formula; symmetry; theory; remark; heat of formation [eV per atom]; experiment
Mg2Ga2(CN2)5; P-1; r2SCANh; -; -0.32; -
wurtzite-derived Zn2PN3; -; revPBE; -; -0.22; -
MgTi2Rh3; P4/mmm; PBEsol; -; -0.76; -
Cr2Se3 (dichromium triselenide); #2; r²SCAN; -; -0.83; Cr2Se3 (phase not stated): formation enthalpy -0.556 eV/atom (derived from transport rate data, chemical transport rates)
CuEr3GeS7; #173; r2SCAN+rVV10; -; -1.69; -
Ag2ScY; #225; PET-OMat-S (machine-learned potential); -; -0.30; -
ordered Ag2HgSi0.5Ge0.5S4; #6; r2SCAN+rVV10; doubtful: it includes the strain energy of another functional's geometry; -0.39; -
PdMoTi2; #225; r²SCAN; -; -0.41; -
RuSi2; I4/mcm; OFR2; -; -0.27; RuSi2 (phase not stated): formation enthalpy -0.231 eV/atom (298 K)
HfTl4Te4; #148; r2SCAN+rVV10; -; -0.57; -
In3Au2La3; #189; r²SCAN; -; -0.78; -
ZrTaMo2; Imm2; r²SCAN; -; -0.06; -